Computed values

When PbTi₄N₂ (space group Cmcm, orthorhombic) is calculated with PET-OMAD-S (machine-learned potential), the cell volume V is 371.8 Å³ and the number of formula units Z is 4.